Within PBEsol+DMFT, orthorhombic Co3IrAl2Ga2 (space group Pmmm, #47) is found to have a γel of 13.760 mJ/(mol K²).
C15b CaMgNi4 was studied in PBEsol+DMFT, where its γel equals 29.310 mJ/(mol K²).
Within PBEsol+DMFT, Nb3Pt5 (space group P4/mmm) is found to have a γel of 12.456 mJ/(mol K²).
Within PBEsol+DMFT, tetragonal W2Ru (space group P4/mmm, #123) (at the lattice parameters of Ta2Ru) is found to have a γel of 11.406 mJ/(mol K²).
tetragonal TiAu2Sn (space group P4/mmm, #123) was studied in PBEsol+DMFT, where its γel equals 8.876 mJ/(mol K²).
tetragonal Sr3Ru2O7 (space group I4/mmm, #139) was studied in PBEsol+DMFT, where its γel equals 58.44 mJ/(mol K²). Experimentally, Sr3Ru2O7 (Ccce) has a Sommerfeld coefficient of 220 mJ/(mol K²) (zero field, specific heat).
L12 TiCo3 was studied in PBEsol+DMFT, where its γel equals 24.808 mJ/(mol K²).
hexagonal CoN (space group P63mc, #186) was studied in PBEsol+DMFT, where its γel equals 4.544 mJ/(mol K²).
Within PBEsol+DMFT, MgRh4Zn2Ge (space group P4/mmm) is found to have a γel of 6.128 mJ/(mol K²).
LaIrNi (space group Imma) was studied in PBEsol+DMFT, where its γel equals 5.847 mJ/(mol K²).
Within PBEsol+DMFT, V5Pd7 (space group C2/m) is found to have a γel of 42.73 mJ/(mol K²).
tetragonal HfTiAg (space group P4/nmm, #129) was studied in PBEsol+DMFT, where its γel equals 5.283 mJ/(mol K²).